Simulation summary

Compound, Space group, Functional, Result
intermetallic MnPt₂Cu₆, No. 12, r2SCAN meta-GGA, mean Bader charge (Mn) 0.92 e; mean Bader charge (Pt) -0.79 e; mean Bader charge (Cu) 0.11 e
intermetallic NiIr₃Zn₄, No. 139, r2SCAN meta-GGA, mean Bader charge (Ni) 0.00 e; mean Bader charge (Ir) -0.72 e; mean Bader charge (Zn) 0.54 e
lutetium rhodium fluoride (LuRhF₇), No. 4, r2SCAN meta-GGA, mean Bader charge (Lu) 2.42 e; mean Bader charge (Rh) 2.08 e; mean Bader charge (F) -0.64 e
intermetallic V₂MnPd₉, No. 123, r2SCAN meta-GGA, mean Bader charge (V) 1.29 e; mean Bader charge (Mn) 0.95 e; mean Bader charge (Pd) -0.39 e
C₁₁H₁₂N₄O, No. 15, r2SCAN+rVV10, mean Bader charge (C) 0.37 e; mean Bader charge (H) 0.21 e; mean Bader charge (O) -1.31 e; mean Bader charge (N) -1.33 e
Ag₂RbFrPo₂, No. 164, r2SCAN+rVV10, mean Bader charge (Fr) 0.74 e; mean Bader charge (Rb) 0.77 e; mean Bader charge (Ag) -0.07 e; mean Bader charge (Po) -0.68 e
RbCsGeSe₃, No. 12, r2SCAN+rVV10, mean Bader charge (Cs) 0.80 e; mean Bader charge (Rb) 0.82 e; mean Bader charge (Ge) 1.04 e; mean Bader charge (Se) -0.89 e
thallium gadolinium copper sulfide (TlGd₂Cu₃S₅), No. 63, r2SCAN meta-GGA, mean Bader charge (Tl) 0.67 e; mean Bader charge (Gd) 1.86 e; mean Bader charge (Cu) 0.46 e; mean Bader charge (S) -1.15 e
AuFrI₂Cl, No. 139, r2SCAN+rVV10, mean Bader charge (Fr) 0.85 e; mean Bader charge (Au) 0.23 e; mean Bader charge (I) -0.27 e; mean Bader charge (Cl) -0.55 e
intermetallic MoRh₆Ga, No. 123, r2SCAN meta-GGA, mean Bader charge (Mo) 1.09 e; mean Bader charge (Rh) -0.29 e; mean Bader charge (Ga) 0.65 e
gold tin telluride (AuSnTe), No. 198, r2SCAN+rVV10, mean Bader charge (Au) -0.59 e; mean Bader charge (Sn) 0.81 e; mean Bader charge (Te) -0.22 e
strontium zinc rhodium oxide (Sr₂ZnRhO₆), No. 14, r2SCAN meta-GGA, mean Bader charge (Sr) 1.64 e; mean Bader charge (Zn) 1.43 e; mean Bader charge (Rh) 1.96 e; mean Bader charge (O) -1.11 e